Computed values

* Cu2Ge2HfSc [#156]: DFT-r2SCAN interband ε2 (3 eV) 15, interband ε2 (5 eV) 11